First-principles data

According to DFT (r2SCAN), Ti<sub>4</sub>V<sub>9</sub> [R-3m, no. 166] has a plasma frequency of 2.28 eV, a Fermi velocity v<sub>F</sub> (rms) of 1.35 ×10⁵ m/s, a bulk resistivity × electron mean free path of 14.4 ×10⁻¹⁶ Ω m², a minimum plasma frequency of 1.64 eV, a highest plasma frequency ω<sub>p</sub> in any direction of 2.53 eV and a ρλ product along the best axis of 12.2 ×10⁻¹⁶ Ω m².
At the DFT (r2SCAN) level, AgAu3Ga2 [C2/c] shows a plasma frequency of 5.80 eV, a Fermi velocity v<sub>F</sub> (rms) of 9.30 ×10⁵ m/s, a bulk resistivity × electron mean free path of 14.3 ×10⁻¹⁶ Ω m², a minimum plasma frequency of 4.81 eV, a highest plasma frequency ω<sub>p</sub> in any direction of 6.83 eV and a ρλ product along the best axis of 10.7 ×10⁻¹⁶ Ω m².
At the DFT (r2SCAN) level, Ba<sub>2</sub>In<sub>3</sub>Pd [Cm, no. 8] shows a plasma frequency of 2.62 eV, a Fermi velocity v<sub>F</sub> (rms) of 5.44 ×10⁵ m/s, a bulk resistivity × electron mean free path of 41.5 ×10⁻¹⁶ Ω m², a minimum plasma frequency of 1.74 eV, a highest plasma frequency ω<sub>p</sub> in any direction of 3.09 eV and a ρλ product along the best axis of 26.9 ×10⁻¹⁶ Ω m².
At the r2SCAN+U level, Ba2Zn2Ga2Cr7Sn2O22 [P-3m1] shows a plasma frequency of 0.42 eV, a Fermi velocity v<sub>F</sub> (rms) of 0.50 ×10⁵ m/s, a bulk resistivity × electron mean free path of 169 ×10⁻¹⁶ Ω m², a minimum plasma frequency of 0.13 eV, a highest plasma frequency ω<sub>p</sub> in any direction of 0.51 eV and a ρλ product along the best axis of 117 ×10⁻¹⁶ Ω m².
According to DFT (r2SCAN), CSbZr<sub>2</sub> [R-3m, no. 166] has a plasma frequency of 4.79 eV, a Fermi velocity v<sub>F</sub> (rms) of 5.62 ×10⁵ m/s, a bulk resistivity × electron mean free path of 12.5 ×10⁻¹⁶ Ω m², a minimum plasma frequency of 3.12 eV, a highest plasma frequency ω<sub>p</sub> in any direction of 5.43 eV and a ρλ product along the best axis of 9.94 ×10⁻¹⁶ Ω m².
According to DFT (r2SCAN), NiPtRhTi [Pmmm, no. 47] has a plasma frequency of 4.00 eV, a Fermi velocity v<sub>F</sub> (rms) of 4.83 ×10⁵ m/s, a bulk resistivity × electron mean free path of 16.0 ×10⁻¹⁶ Ω m², a minimum plasma frequency of 3.41 eV, a highest plasma frequency ω<sub>p</sub> in any direction of 4.42 eV and a ρλ product along the best axis of 13.3 ×10⁻¹⁶ Ω m².
At the DFT (r2SCAN) level, GaLiRh<sub>2</sub> [Fm-3m, no. 225] shows a plasma frequency of 7.56 eV, a Fermi velocity v<sub>F</sub> (rms) of 7.69 ×10⁵ m/s and a bulk resistivity × electron mean free path of 6.92 ×10⁻¹⁶ Ω m².
According to DFT (r2SCAN), BaCa<sub>4</sub>Zn [P4/mmm, no. 123] has a plasma frequency of 2.94 eV, a Fermi velocity v<sub>F</sub> (rms) of 4.32 ×10⁵ m/s, a bulk resistivity × electron mean free path of 28.4 ×10⁻¹⁶ Ω m², a minimum plasma frequency of 1.79 eV, a highest plasma frequency ω<sub>p</sub> in any direction of 3.37 eV and a ρλ product along the best axis of 22.2 ×10⁻¹⁶ Ω m².
At the DFT (r2SCAN) level, CaPdSi<sub>2</sub>Zn [I-4m2, no. 119] shows a plasma frequency of 5.28 eV, a Fermi velocity v<sub>F</sub> (rms) of 8.46 ×10⁵ m/s, a bulk resistivity × electron mean free path of 15.2 ×10⁻¹⁶ Ω m², a minimum plasma frequency of 5.14 eV, a highest plasma frequency ω<sub>p</sub> in any direction of 5.56 eV and a ρλ product along the best axis of 13.3 ×10⁻¹⁶ Ω m².
At the DFT (r2SCAN) level, PtRh<sub>2</sub> [P-3m1, no. 164] shows a plasma frequency of 8.32 eV, a Fermi velocity v<sub>F</sub> (rms) of 5.00 ×10⁵ m/s, a bulk resistivity × electron mean free path of 3.84 ×10⁻¹⁶ Ω m², a minimum plasma frequency of 7.54 eV, a highest plasma frequency ω<sub>p</sub> in any direction of 8.69 eV and a ρλ product along the best axis of 3.59 ×10⁻¹⁶ Ω m².
At the DFT (r2SCAN) level, MgHfNiPt [F-43m] shows a plasma frequency of 4.03 eV, a Fermi velocity v<sub>F</sub> (rms) of 4.60 ×10⁵ m/s and a bulk resistivity × electron mean free path of 14.6 ×10⁻¹⁶ Ω m².
At the DFT (r2SCAN) level, MnPtZn<sub>2</sub> [Pmmn, no. 59] shows a plasma frequency of 4.72 eV, a Fermi velocity v<sub>F</sub> (rms) of 6.56 ×10⁵ m/s, a bulk resistivity × electron mean free path of 15.0 ×10⁻¹⁶ Ω m², a minimum plasma frequency of 2.69 eV, a highest plasma frequency ω<sub>p</sub> in any direction of 6.05 eV and a ρλ product along the best axis of 9.60 ×10⁻¹⁶ Ω m².
At the DFT (r2SCAN) level, As<sub>4</sub>Hf<sub>2</sub>NiPd<sub>3</sub>Zr [Pm, no. 6] shows a plasma frequency of 0.91 eV, a Fermi velocity v<sub>F</sub> (rms) of 2.31 ×10⁵ m/s, a bulk resistivity × electron mean free path of 152 ×10⁻¹⁶ Ω m², a minimum plasma frequency of 0.65 eV, a highest plasma frequency ω<sub>p</sub> in any direction of 1.06 eV and a ρλ product along the best axis of 100 ×10⁻¹⁶ Ω m².
At the DFT (r2SCAN) level, AlGa<sub>12</sub>Mg<sub>3</sub> [P4/mmm, no. 123] shows a plasma frequency of 8.72 eV, a Fermi velocity v<sub>F</sub> (rms) of 12.4 ×10⁵ m/s, a bulk resistivity × electron mean free path of 8.44 ×10⁻¹⁶ Ω m², a minimum plasma frequency of 7.88 eV, a highest plasma frequency ω<sub>p</sub> in any direction of 9.11 eV and a ρλ product along the best axis of 7.75 ×10⁻¹⁶ Ω m².
According to DFT (r2SCAN), GaPt<sub>8</sub>Zn<sub>2</sub> [C2/m, no. 12] has a plasma frequency of 3.47 eV, a Fermi velocity v<sub>F</sub> (rms) of 3.05 ×10⁵ m/s, a bulk resistivity × electron mean free path of 15.6 ×10⁻¹⁶ Ω m², a minimum plasma frequency of 3.35 eV, a highest plasma frequency ω<sub>p</sub> in any direction of 3.60 eV and a ρλ product along the best axis of 13.2 ×10⁻¹⁶ Ω m².
According to r2SCAN+U+rVV10, Br<sub>2</sub>Cl<sub>5</sub>Cu<sub>2</sub>Tl<sub>3</sub> [I4/mmm, no. 139] has a plasma frequency of 1.75 eV, a Fermi velocity v<sub>F</sub> (rms) of 4.26 ×10⁵ m/s, a bulk resistivity × electron mean free path of 73.9 ×10⁻¹⁶ Ω m², a minimum plasma frequency of 0.09 eV, a highest plasma frequency ω<sub>p</sub> in any direction of 2.14 eV and a ρλ product along the best axis of 49.3 ×10⁻¹⁶ Ω m².
According to r2SCAN+rVV10, Bi<sub>3</sub>SSe<sub>3</sub> [P2<sub>1</sub>/m, no. 11] has a plasma frequency of 3.62 eV, a Fermi velocity v<sub>F</sub> (rms) of 6.31 ×10⁵ m/s, a bulk resistivity × electron mean free path of 26.1 ×10⁻¹⁶ Ω m², a minimum plasma frequency of 1.74 eV, a highest plasma frequency ω<sub>p</sub> in any direction of 4.85 eV and a ρλ product along the best axis of 16.2 ×10⁻¹⁶ Ω m².
According to DFT (r2SCAN), Nb5Si2P [I4/mcm] has a plasma frequency of 4.62 eV, a Fermi velocity v<sub>F</sub> (rms) of 5.07 ×10⁵ m/s, a bulk resistivity × electron mean free path of 12.1 ×10⁻¹⁶ Ω m², a minimum plasma frequency of 4.48 eV, a highest plasma frequency ω<sub>p</sub> in any direction of 4.89 eV and a ρλ product along the best axis of 11.5 ×10⁻¹⁶ Ω m².
According to DFT (r2SCAN), Pd<sub>4</sub>Pt<sub>4</sub>Te [I4/mmm, no. 139] has a plasma frequency of 4.49 eV, a Fermi velocity v<sub>F</sub> (rms) of 3.78 ×10⁵ m/s, a bulk resistivity × electron mean free path of 10.2 ×10⁻¹⁶ Ω m², a minimum plasma frequency of 4.18 eV, a highest plasma frequency ω<sub>p</sub> in any direction of 5.05 eV and a ρλ product along the best axis of 7.90 ×10⁻¹⁶ Ω m².
At the r2SCAN+rVV10 level, GeNbS3 [Pnma] shows a plasma frequency of 2.00 eV, a Fermi velocity v<sub>F</sub> (rms) of 2.97 ×10⁵ m/s, a bulk resistivity × electron mean free path of 39.0 ×10⁻¹⁶ Ω m², a minimum plasma frequency of 0.66 eV, a highest plasma frequency ω<sub>p</sub> in any direction of 3.27 eV and a ρλ product along the best axis of 15.0 ×10⁻¹⁶ Ω m².
At the DFT (r2SCAN) level, LaY3Rh4 [R-3m] shows a plasma frequency of 3.86 eV, a Fermi velocity v<sub>F</sub> (rms) of 4.43 ×10⁵ m/s, a bulk resistivity × electron mean free path of 16.3 ×10⁻¹⁶ Ω m², a minimum plasma frequency of 3.78 eV, a highest plasma frequency ω<sub>p</sub> in any direction of 3.90 eV and a ρλ product along the best axis of 16.1 ×10⁻¹⁶ Ω m².
According to DFT (r2SCAN), CaAu2In5 [Immm] has a plasma frequency of 4.97 eV, a Fermi velocity v<sub>F</sub> (rms) of 8.65 ×10⁵ m/s, a bulk resistivity × electron mean free path of 18.1 ×10⁻¹⁶ Ω m², a minimum plasma frequency of 4.37 eV, a highest plasma frequency ω<sub>p</sub> in any direction of 5.73 eV and a ρλ product along the best axis of 13.7 ×10⁻¹⁶ Ω m².
At the DFT (r2SCAN) level, Al<sub>2</sub>ScTi<sub>2</sub> [P4/mbm, no. 127] shows a plasma frequency of 1.27 eV, a Fermi velocity v<sub>F</sub> (rms) of 0.97 ×10⁵ m/s, a bulk resistivity × electron mean free path of 32.8 ×10⁻¹⁶ Ω m², a minimum plasma frequency of 1.23 eV, a highest plasma frequency ω<sub>p</sub> in any direction of 1.35 eV and a ρλ product along the best axis of 29.9 ×10⁻¹⁶ Ω m².
According to DFT (r2SCAN), Mo<sub>4</sub>V [C2/m, no. 12] has a plasma frequency of 7.23 eV, a Fermi velocity v<sub>F</sub> (rms) of 7.80 ×10⁵ m/s, a bulk resistivity × electron mean free path of 7.72 ×10⁻¹⁶ Ω m², a minimum plasma frequency of 6.97 eV, a highest plasma frequency ω<sub>p</sub> in any direction of 7.64 eV and a ρλ product along the best axis of 6.96 ×10⁻¹⁶ Ω m².